First-principles data

- BaLaInO$_4$ (#14): r2SCAN elastic constant (C11) 187 GPa, elastic constant (C12) 74.6 GPa, elastic constant (C13) 82.9 GPa, elastic constant (C22) 196 GPa, elastic constant (C23) 60.6 GPa, elastic constant (C33) 170 GPa
- MgBeSe$_2$ (#8): r2SCAN elastic constant (C44) 30.3 GPa, elastic constant (C55) 33.4 GPa, elastic constant (C66) 21.5 GPa, elastic constant (C15) 2.0 GPa, elastic constant (C25) 7.5 GPa, elastic constant (C35) -10.3 GPa
- SrCaNF (R3m): r2SCAN elastic constant (C11) 139 GPa, elastic constant (C12) 41.1 GPa, elastic constant (C13) 35.0 GPa, elastic constant (C33) 101 GPa, elastic constant (C44) 30.6 GPa, elastic constant (C14) -8.0 GPa
- Zr$_9$In$_2$Sn (#123): r2SCAN elastic constant (C11) 141 GPa, elastic constant (C12) 82.8 GPa, elastic constant (C13) 82.2 GPa, elastic constant (C33) 141 GPa, elastic constant (C44) 77.0 GPa, elastic constant (C66) 76.4 GPa